Within HSE06 hybrid DFT, Sr₂YPaAs₄ (No. 10) is found to have a calculated VBM–CBM gap of 0.74 eV. N on P's site in MgP2 (P43212) (site 8b at 0.02 0.02 0.63, in the growth that favours it most) was studied in r²SCAN with HSE06 band edges, where its formation energy ΔEf with the Fermi level at the center of the bandgap equals 1.66 eV. Within r²SCAN+rVV10, P63mc GaN(10-10) on I4/mmm SrO2(001) is found to have an ideal work of separation (W_sep) of 0.819 J/m^2, a closest atomic contact across the interface of 1.98 Å and an interfacial dipole shift of 1.61 eV. The (10-17) surface of Nb3W3Mn7 (R3m) was studied in r2SCAN meta-GGA, where its surface formation energy equals 2.83 J/m^2.